rev-vdW-DF2 gives SnMoS4 (space group P2/m, no. 10) a unit cell volume of 123.8 Å³ and a number of formula units Z of 1. GGA-PBEsol gives WRh4 (space group I4/m, no. 87) a unit cell volume of 138.7 Å³ and a number of atoms in the cell of 10. GGA-PBEsol predicts that Au2CdInSn (space group P-6m2, no. 187) has a unit cell volume (10 atoms) of 225.1 Å³. PET-OMat-S (machine-learned potential) predicts that Ni5Pd3Au6Al2 (space group C2, no. 5) has a unit cell volume of 468.9 Å³ and a number of atoms in the cell of 32. r²SCAN gives CaCu3S4 (space group P-3m1, no. 164) a unit cell volume (16 atoms) of 304.6 Å³. r²SCAN predicts that AlB2-type ZrB2 has a unit cell volume (Z = 1) of 30.84 Å³. r²SCAN gives Al8N2P4SbAs (space group Fmm2) a unit cell volume of 1181 Å³ and a number of atoms in the cell of 64. r²SCAN predicts that ZrCuZn5 (space group P4/mmm, no. 123) has a unit cell volume (Z = 1) of 110.4 Å³ and a volume per atom of 15.77 Å³.